First-principles data

When WMo₃Te₄Se₄ (P3m1, #156) is calculated with r²SCAN+rVV10, the Pugh's ratio B/G is 1.37, the longitudinal sound velocity vL is 3.39 km s⁻¹, the transverse wave speed cT is 2.06 km s⁻¹, the average elastic wave velocity vm is 2.28 km s⁻¹, the Debye characteristic temperature is 238 K and the κL,min is 0.52 W/m·K.

When Co₂IrO₆ (P4₂/mnm, #136) is calculated with r²SCAN+U, the Pugh's ratio B/G is 2.43, the longitudinal sound velocity vL is 7.15 km s⁻¹, the transverse wave speed cT is 3.69 km s⁻¹, the average elastic wave velocity vm is 4.13 km s⁻¹, the Debye characteristic temperature is 584 K and the κL,min is 1.8 W/m·K.

We ran r²SCAN on NaLuS₂ (sodium lutetium sulfide) (R-3m, #166) and found that its Pugh's ratio B/G is 1.43, its longitudinal sound velocity vL is 4.48 km s⁻¹, its transverse wave speed cT is 2.69 km s⁻¹, its average elastic wave velocity vm is 2.98 km s⁻¹, its Debye characteristic temperature is 319 K and its κL,min is 0.71 W/m·K.

We ran r²SCAN+rVV10 on Ru2Te3Se (Pm) (remark: metallic, and in good metals electrons carry most of the heat) and found that its Pugh's ratio B/G is 1.67, its longitudinal sound velocity vL is 3.40 km s⁻¹, its transverse wave speed cT is 1.96 km s⁻¹, its average elastic wave velocity vm is 2.18 km s⁻¹, its Debye characteristic temperature is 228 K and its κL,min is 0.50 W/m·K.

When Cu₅Sb (Cmmm, #65) is calculated with r²SCAN (remark: metallic, and in good metals electrons carry most of the heat), the Pugh's ratio B/G is 3.13, the longitudinal sound velocity vL is 4.52 km s⁻¹, the transverse wave speed cT is 2.14 km s⁻¹, the average elastic wave velocity vm is 2.41 km s⁻¹, the Debye characteristic temperature is 302 K and the κL,min is 0.87 W/m·K.

We ran r²SCAN+rVV10 on SnSb₁₁ (P3m1, #156) (remark: metallic, and in good metals electrons carry most of the heat) and found that its Pugh's ratio B/G is 1.71, its longitudinal sound velocity vL is 3.20 km s⁻¹, its transverse wave speed cT is 1.83 km s⁻¹, its average elastic wave velocity vm is 2.04 km s⁻¹, its Debye characteristic temperature is 194 K and its κL,min is 0.39 W/m·K.

We ran r²SCAN+rVV10 on Ba3B2S6 (C2/c) and found that its Pugh's ratio B/G is 1.85, its longitudinal sound velocity vL is 4.18 km s⁻¹, its transverse wave speed cT is 2.34 km s⁻¹, its average elastic wave velocity vm is 2.61 km s⁻¹, its Debye characteristic temperature is 261 K and its κL,min is 0.56 W/m·K.

When La2Pt2Zn15 (R-3m) is calculated with r²SCAN (remark: metallic, and in good metals electrons carry most of the heat), the Pugh's ratio B/G is 2.08, the longitudinal sound velocity vL is 4.20 km s⁻¹, the transverse wave speed cT is 2.28 km s⁻¹, the average elastic wave velocity vm is 2.54 km s⁻¹, the Debye characteristic temperature is 298 K and the κL,min is 0.76 W/m·K.

When K₃NdAs₂S₈ (C2/c, #15) is calculated with r²SCAN+rVV10, the Pugh's ratio B/G is 1.79, the longitudinal sound velocity vL is 3.37 km s⁻¹, the transverse wave speed cT is 1.91 km s⁻¹, the average elastic wave velocity vm is 2.12 km s⁻¹, the Debye characteristic temperature is 210 K and the κL,min is 0.44 W/m·K.

When Ba₃Au₂In₄ (C2/m, #12) is calculated with r²SCAN (remark: metallic, and in good metals electrons carry most of the heat), the Pugh's ratio B/G is 1.97, the longitudinal sound velocity vL is 2.89 km s⁻¹, the transverse wave speed cT is 1.59 km s⁻¹, the average elastic wave velocity vm is 1.77 km s⁻¹, the Debye characteristic temperature is 168 K and the κL,min is 0.34 W/m·K.

We ran r²SCAN on Sc₆Co₂Si (Immm, #71) (remark: metallic, and in good metals electrons carry most of the heat) and found that its Pugh's ratio B/G is 1.93, its longitudinal sound velocity vL is 6.00 km s⁻¹, its transverse wave speed cT is 3.32 km s⁻¹, its average elastic wave velocity vm is 3.70 km s⁻¹, its Debye characteristic temperature is 413 K and its κL,min is 0.99 W/m·K.

When AuTa₂F₁₂ (P-1, #2) is calculated with r²SCAN+rVV10, the Pugh's ratio B/G is 2.36, the longitudinal sound velocity vL is 2.17 km s⁻¹, the transverse wave speed cT is 1.13 km s⁻¹, the average elastic wave velocity vm is 1.26 km s⁻¹, the Debye characteristic temperature is 155 K and the κL,min is 0.42 W/m·K.

When La4SiAsTe2 (P2/m) is calculated with r²SCAN+rVV10 (remark: metallic, and in good metals electrons carry most of the heat), the Pugh's ratio B/G is 1.74, the longitudinal sound velocity vL is 4.30 km s⁻¹, the transverse wave speed cT is 2.45 km s⁻¹, the average elastic wave velocity vm is 2.73 km s⁻¹, the Debye characteristic temperature is 256 K and the κL,min is 0.51 W/m·K.

We ran r²SCAN on CuMg₇O₈ (P4/mmm, #123) and found that its Pugh's ratio B/G is 1.40, its longitudinal sound velocity vL is 9.10 km s⁻¹, its transverse wave speed cT is 5.51 km s⁻¹, its average elastic wave velocity vm is 6.09 km s⁻¹, its Debye characteristic temperature is 863 K and its κL,min is 2.5 W/m·K.

We ran r²SCAN on Pd₇SnSi₂ (I4/mmm, #139) (remark: metallic, and in good metals electrons carry most of the heat) and found that its Pugh's ratio B/G is 2.97, its longitudinal sound velocity vL is 5.04 km s⁻¹, its transverse wave speed cT is 2.43 km s⁻¹, its average elastic wave velocity vm is 2.73 km s⁻¹, its Debye characteristic temperature is 326 K and its κL,min is 0.88 W/m·K.

We ran r²SCAN on Sc₃AuC₂ (P6₃/mmc, #194) and found that its Pugh's ratio B/G is 1.90, its longitudinal sound velocity vL is 5.53 km s⁻¹, its transverse wave speed cT is 3.07 km s⁻¹, its average elastic wave velocity vm is 3.42 km s⁻¹, its Debye characteristic temperature is 408 K and its κL,min is 1.0 W/m·K.

When Sc₅IrIn₄ (P4/mmm, #123) is calculated with r²SCAN (remark: metallic, and in good metals electrons carry most of the heat), the Pugh's ratio B/G is 1.74, the longitudinal sound velocity vL is 4.55 km s⁻¹, the transverse wave speed cT is 2.60 km s⁻¹, the average elastic wave velocity vm is 2.88 km s⁻¹, the Debye characteristic temperature is 310 K and the κL,min is 0.71 W/m·K.

We ran r²SCAN on YPdIn2 (I4mm) (remark: metallic, and in good metals electrons carry most of the heat) and found that its Pugh's ratio B/G is 2.01, its longitudinal sound velocity vL is 4.30 km s⁻¹, its transverse wave speed cT is 2.35 km s⁻¹, its average elastic wave velocity vm is 2.62 km s⁻¹, its Debye characteristic temperature is 280 K and its κL,min is 0.64 W/m·K.

When Ag4AuAl (Cmmm) is calculated with r²SCAN (remark: metallic, and in good metals electrons carry most of the heat), the Pugh's ratio B/G is 3.78, the longitudinal sound velocity vL is 3.82 km s⁻¹, the transverse wave speed cT is 1.69 km s⁻¹, the average elastic wave velocity vm is 1.90 km s⁻¹, the Debye characteristic temperature is 221 K and the κL,min is 0.61 W/m·K.

We ran r²SCAN+U on Ba₂CuZnFe₂F₁₄ (C2/c, #15) and found that its Pugh's ratio B/G is 2.78, its longitudinal sound velocity vL is 4.30 km s⁻¹, its transverse wave speed cT is 2.12 km s⁻¹, its average elastic wave velocity vm is 2.38 km s⁻¹, its Debye characteristic temperature is 300 K and its κL,min is 0.85 W/m·K.

We ran r²SCAN on Cu₃SeS (P6₃mc, #186) (remark: metallic, and in good metals electrons carry most of the heat) and found that its Pugh's ratio B/G is 5.08, its longitudinal sound velocity vL is 4.24 km s⁻¹, its transverse wave speed cT is 1.67 km s⁻¹, its average elastic wave velocity vm is 1.90 km s⁻¹, its Debye characteristic temperature is 220 K and its κL,min is 0.64 W/m·K.

We ran r²SCAN+rVV10 on Cu₂Te₃ (R-3m, #166) (remark: metallic, and in good metals electrons carry most of the heat) and found that its Pugh's ratio B/G is 4.14, its longitudinal sound velocity vL is 3.37 km s⁻¹, its transverse wave speed cT is 1.44 km s⁻¹, its average elastic wave velocity vm is 1.63 km s⁻¹, its Debye characteristic temperature is 173 K and its κL,min is 0.44 W/m·K.

We ran r²SCAN on SrCu₅Zn₇ (Imm2, #44) (remark: metallic, and in good metals electrons carry most of the heat) and found that its Pugh's ratio B/G is 5.02, its longitudinal sound velocity vL is 3.96 km s⁻¹, its transverse wave speed cT is 1.57 km s⁻¹, its average elastic wave velocity vm is 1.78 km s⁻¹, its Debye characteristic temperature is 217 K and its κL,min is 0.66 W/m·K.

When Sr₃TeSe₂ (Immm, #71) is calculated with r²SCAN+rVV10, the Pugh's ratio B/G is 1.53, the longitudinal sound velocity vL is 4.13 km s⁻¹, the transverse wave speed cT is 2.44 km s⁻¹, the average elastic wave velocity vm is 2.71 km s⁻¹, the Debye characteristic temperature is 252 K and the κL,min is 0.49 W/m·K.